{"compound": "Ni4AlAs3", "space_group": "P-6m2", "method": "SevenNet-0 (machine-learned potential)", "volume of the unit cell (Z = 1) [Å³]": 114.5, "volume per atom [Å³]": 14.31}
{"compound": "Li₃Mg₂Hf₂O₆N", "space_group": "No. 12", "method": "DFT-r2SCAN", "volume of the unit cell [Å³]": 280.3, "number of atoms in the cell": 28, "volume per atom [Å³]": 10.01}